First-principles data

Pm3̄m SrTiO₃(100)/Pm3̄m LaAlO₃(100), coincidence cell 2 / r2SCAN+rVV10 / separation work 2.91 J/m^2 / closest atomic contact across the interface 1.84 Å / interface dipole Δ -2.53 eV
Ag₂TeS₃ in No. 9, chlorine atom occupying a sulfur lattice site, Wyckoff position 4a (0.26, 0.46, 0.68) / r2SCAN with HSE06 band edges / unpaired electron count at charge +1 0.00 / unpaired electron count at charge 0 1 / unpaired electron count at charge -1 0.00
ScInN2 in Pmmm / DFT (r2SCAN) (remark: without LO-TO splitting) / maximum zone-center phonon frequency (no LO-TO splitting) 621 cm-1
Ag₂In₂Se₃S in No. 5, chromium atom occupying an indium lattice site / r2SCAN+rVV10 with HSE06 band edges / ε(+1/0) − Ev 0.49 eV / Ec − ε(+1/0) 0.67 eV